Calculated properties

K3Tl2Br5 in C2/m
functional: r²SCAN+rVV10
volume of the conventional unit cell: 712.4 Å³
number of formula units Z: 2

Pt3In in I4/mmm
functional: r²SCAN
volume of the conventional unit cell (Z = 2): 130.5 Å³

Ta₂W₃C₂N₃ in Pm
functional: SevenNet-l3i5 (machine-learned potential)
volume of the conventional unit cell (Z = 1): 106.7 Å³

PtAu2CrO6 in P21/c
functional: r²SCAN+U
volume of the conventional unit cell (Z = 8): 1023 Å³

orthorhombic Co₂Si
functional: MACE-MPA-0 (machine-learned potential)
volume of the conventional unit cell (12 atoms): 127.4 Å³

Pb4GeS2Se3 in R3m
functional: r²SCAN
volume of the conventional unit cell (hexagonal axes, 30 atoms): 811.0 Å³

ScPtAlSi in C2/m
functional: r²SCAN
volume of the conventional unit cell (16 atoms): 261.6 Å³
volume per atom: 16.35 Å³

LiAl₅O₂N₄ in P2/m
functional: r²SCAN
volume of the conventional unit cell: 248.4 Å³
number of atoms in the cell: 24